Simulation summary

Within vdW-DF-C09, Mg2N4PTi (No. 42) is found to have a max. atomic spin moment m_s of 0.517 μB.